Calculated properties

| Formula | Space group | Theory | Result |
|---|---|---|---|
| Hf₂ZrS₂Te₃Se | Cm, No. 8 | r²SCAN+D3(BJ) | cell volume V (18 atoms) 491.8 Å³ |
| Ra₂AmReO₆ | Fm3̄m, No. 225 | r²SCAN | cell volume V 630.0 Å³; number of formula units Z 4 |
| Sn₂GeSi₅ | Pm, No. 6 | GGA-PBEsol | cell volume V (8 atoms) 189.3 Å³ |
| AgZn₂AlSe₄ | Fmm2, No. 42 | PET-MAD-S 1.6 (machine-learned potential) | cell volume V 756.5 Å³; number of atoms in the cell 32 |
| SnGeO₄ | Pmmm, No. 47 | rigid-ion Morse (force field) | cell volume V 128.3 Å³; number of formula units Z 2 |
| Li₄Co₃IrTe₈ | R3̄m, No. 166 | GGA-PBEsol | cell volume V (hexagonal axes, Z = 3) 1212 Å³ |
| L10 PtZn | P4/mmm, No. 123 | GGA-PBEsol | cell volume V (2 atoms) 27.90 Å³; volume per atom 13.95 Å³ |
| TmAl2 | Fd-3m | r²SCAN | cell volume V 466.6 Å³; number of formula units Z 8 |